DFT results

Q: What does r2SCAN give for rhombohedral Cl6 In2 K1 La1 (R3)?
A: The unit cell volume (hexagonal axes, 30 atoms) is 1036 Å³.

Q: What does r2SCAN give for monoclinic Mo3 Te16 Ti7 (Cm)?
A: The unit cell volume is 1350 Å³ and the number of formula units Z is 2.

Task: estimate the PBEsol result for orthorhombic La1 N1 O2 Ti1 (I212121).
Answer: unit cell volume (Z = 4) 241.5 Å³ and volume per atom 12.07 Å³

Task: estimate the r2SCAN result for RhAuAl2 (Amm2).
Answer: unit cell volume (Z = 2) 122.5 Å³ and volume per atom 15.31 Å³

Q: What does LDA give for hexagonal diamond Si (P63/mmc)?
A: The unit cell volume (4 atoms) is 79.69 Å³ and the volume per atom is 19.92 Å³.

Task: estimate the SG4 result for MoTaV2Ge2 (P4mm).
Answer: unit cell volume 87.82 Å³ and number of atoms in the cell 6

Q: What does GFN1-xTB (tight binding) give for NbSSe (R3m)?
A: The unit cell volume (hexagonal axes, Z = 3) is 149.0 Å³.

Q: What does PBEsol give for orthorhombic Nb1 O8 Sc2 Ta1 (Immm)?
A: The unit cell volume is 282.4 Å³ and the number of atoms in the cell is 24.